Calculated properties

compound, symmetry, system, functional, calculated band-gap energy [eV], experiment
SiGe, P63mc, +1% biaxial strain in the (10-10) plane, HSE06 hybrid DFT, 0.92, "Si0.5Ge0.5 (alloy, amorphous): optical gap 1.45 eV (film, hydrogenated a-Si,Ge:H, about 50 at.% Ge, glow discharge, Tauc plot)"
antifluorite lithium oxide, -, -, HSE06+D3, 6.83, band gap 8.0 eV (single crystal)
K4Mg3MnF12, Im-3m, -, HSE06 hybrid DFT, 6.00, -
SrLa2SnN4, "Cmcm, #63", -, HSE06 hybrid DFT, 1.54, -
Cd4HgS2Se3, "Cm, #8", -, M06-SX, 1.41, -
CoAgSn2, "P-3m1, #164", -, HSE03+SOC, 0.00, -
PbAg2Se2, P-3m1, -, HSE06 hybrid DFT, 0.99, -
TiCoNiGa(110), "F-43m, #216", 4.1 Å thick layer, r2SCAN meta-GGA, 0.00, -